Simulation summary

r2SCAN+U run on MnP3O9 (P212121) finished: hole mass (along c) = 4.0 m_e, hole mass (along a) = 8.3 m_e
HSE06 run on wurtzite GaN (P63mc), fluorine in an interstitial position adjacent to a gallium vacancy defect (remark: v_Ga–F_i(0) can rearrange into a lower defect; v_Ga–F_i can rearrange into a lower defect; F_i can rearrange into a lower defect) finished: binding energy (positive if they attract) (v_Ga(+1) + F_i(-1) → v_Ga–F_i(0)) = 2.93 eV
r²SCAN run on hexagonal BaOHBr (P63mc) finished: hole mass (in the ab plane) = 6.1 m_e, hole mass (along c) = 5.2 m_e
PET-OMAD-S (machine-learned potential) run on trigonal Pb3Al2La2Ge (P3m1), +0.8% uniaxial strain along [11-20] finished: energy relative to the unstrained cell = 0.048 meV/atom, uniaxial stress, positive in tension = 0.132 GPa